First-principles data

## CV2 [P-3m1]
r2SCAN meta-GGA results
conventional cell volume: 32.27 Å³
number of atoms in the cell: 3
volume per atom: 10.76 Å³

## Cr3NbHf2N6 [P3m1]
MACE-MPA-0 (machine-learned potential) results
unit cell volume (12 atoms): 119.3 Å³

## Ta2NbHfN4 [Pmm2]
HSE06 hybrid DFT results
unit cell volume: 87.61 Å³
number of atoms in the cell: 8

## FePdB2 [I-4m2]
MACE-MPA-0 (machine-learned potential) results
cell volume: 147.6 Å³
number of atoms in the cell: 16
volume per atom: 9.223 Å³